{"compound": "gamma-Li3PS4", "method": "r²SCAN", "V/N [Å³ per atom]": 20}
{"compound": "Hg2GeSiAs4", "space_group": "I-4", "method": "r2SCAN + spin-orbit coupling", "remark": "The undoped crystal's own electrons and holes change the coefficient by 10 μV/K or more up to 10¹⁹ per cm³ at 300 K, up to 10¹⁹ at 600 K and up to 10²⁰ at 900 K, and the second set's often at heavier doping and lower temperature too. Those values, of which some even have their sign reversed, hang on the gap, and on giving electrons and holes the same relaxation time. r2SCAN usually makes a gap too narrow", "electrical conductivity per relaxation time σ/τ of the undoped material at 300 K [×10¹⁸ per Ω m s]": 0.52, "electrical conductivity per relaxation time σ/τ of the undoped material at 600 K [×10¹⁸ per Ω m s]": 1.5, "electrical conductivity per relaxation time σ/τ of the undoped material at 900 K [×10¹⁸ per Ω m s]": 2.8}
{"compound": "intermetallic Y3Cu2", "space_group": "Cmmm", "method": "r²SCAN", "DOS at the Fermi level [per eV per atom]": 0.82}
{"compound": "intermetallic PtCuAuIn", "space_group": "I-4m2", "method": "r²SCAN", "Cu-site Vzz [×10²¹ V/m²]": -3.17, "asymmetry parameter of the electric field gradient at Cu": 0.00, "absolute value of the nuclear quadrupole coupling constant of copper [MHz]": 16.9, "highest zero-field quadrupole resonance frequency of the Cu nuclei [MHz]": 8.44, "In-site Vzz [×10²¹ V/m²]": -4.33, "asymmetry parameter of the electric field gradient at In": 0.00}